First-principles data

BiCrO6SrTc (space group R3) by DFT (r2SCAN) -> average volume per atom 12 Å³ per atom